First-principles data

When cubic IrTa (No. 221) is calculated with DFT (PBEsol), the volume of the conventional unit cell is 32.13 Å³, the number of atoms in the cell is 2 and the volume per atom is 16.06 Å³.

When monoclinic InSnRbBr4Cl2 (No. 5) is calculated with hybrid DFT (HSE06), the volume of the conventional unit cell is 686.6 Å³ and the number of formula units Z is 2.

When orthorhombic Li4K2SbAs (No. 25) is calculated with DFT (r2SCAN), the volume of the conventional unit cell is 203.6 Å³ and the number of formula units Z is 1.

We ran DFT (PBEsol) on tetragonal ZnZr2Al2 (No. 139) and found that its volume of the conventional unit cell is 177.8 Å³ and its number of atoms in the cell is 10.